Compound	Symmetry	Case	Functional	Mobility of electrons along the most favourable axis, calculated with full matrix elements [cm²/(V s)]	Electron mobility weighted by the density-of-states effective mass to the power 3/2 [cm²/(V s)]	Electron transport relaxation time τ_e [fs]	n-type Seebeck coefficient magnitude predicted by that model for 10¹⁸ carriers/cm³ [uV/K]	Relative contribution of acoustic phonons to the resistivity for conduction electrons, to the nearest 5 per cent [%]	HSE06 electron DOS effective mass [m_e]
Th3P4	I-43d, #220	carriers: electrons	PBEsol, with HSE06's band energies	560	190	100	350	5	0.48